| Crystal | Symmetry | System | Functional | Remark | Result |
|---|---|---|---|---|---|
| β-AgI | P63mc | - | r²SCAN+rVV10 | - | m<sub>e</sub>* (DOS) 0.20 m0; effective DOS N<sub>c</sub> (T = 300 K) 2.3e+18 per cm³; energy separation to the next conduction band 1.20 eV; effective mass of a hole (m*<sub>h</sub>) 1.1 m0; valence-band density-of-states effective mass 1.7 m0; effective DOS N<sub>v</sub> (T = 300 K) 5.4e+19 per cm³ |
| rhombohedral CH<sub>3</sub>O<sub>4</sub>PZn | R-3 | - | r²SCAN+rVV10 | - | electric field gradient V<sub>zz</sub> at P -2.34 ×10²¹ V/m²; phosphorus electric field gradient (EFG) asymmetry parameter 0.73 |
| TiPd3Al | Cmcm | - | DFT-r2SCAN | - | NN Pd–Al separation 2.57 Å; NN Ti–Pd separation 2.58 Å |
| rhombohedral TaCu<sub>3</sub>Te<sub>3</sub>S | R3m | - | r²SCAN+rVV10 | - | rms vibrational amplitude of copper along a single axis at T = 0 K 0.049 Å; rms vibrational amplitude of tantalum along a single axis at T = 0 K 0.031 Å; rms vibrational amplitude of tellurium along a single axis at T = 0 K 0.038 Å; rms vibrational amplitude of sulfur along a single axis at T = 0 K 0.050 Å |
| tetragonal GaPdPt<sub>2</sub> | P4/mmm | - | DFT-PBEsol | - | ΔH<sub>f</sub> -0.4 eV/atom |
| tetragonal BaO<sub>2</sub> | I4/mmm | Ba 3d5/2 core level | DFT-HSE06 | - | binding energy E<sub>B</sub> (E<sub>VBM</sub> = 0) 774.14 eV |
| SrNb5Se8 | C2/m | - | DFT-r2SCAN | the magnetic order is undecided | magnetic moment per atom 0.0 μ_B/atom |
| hexagonal ordered Rb<sub>0.5</sub>Na<sub>0.5</sub>Tl<sub>2</sub> | P6/mmm | - | DFT-r2SCAN | - | CIELAB lightness L* 85; CIELAB a* (+ red, − green) -1; CIE 1976 b* coordinate 11; CIELAB chroma C* 11 |